crystal	symmetry	functional	result
Mg2SSe	P3m1	PBEsol	unit cell volume 291.2 Å³; number of formula units Z 3; volume per atom 24.27 Å³
ScVSi	Pnma	r2SCAN	unit cell volume (Z = 4) 203.2 Å³
Mn3Ir	P63/mmc	PET-OMAD-S (machine-learned potential)	unit cell volume (8 atoms) 89.99 Å³
Na2GeN2	C2/m	sX-LDA	unit cell volume 153.8 Å³; number of atoms in the cell 10